| formula | space group | system | theory | surface electron affinity [eV] |
|---|---|---|---|---|
| Sr4SnSe5 | I4 | (100) surface, ending in SrSe over SrSe, SrSe and SrSe, from the bulk band edges | DFT-HSE06 | 1.71 |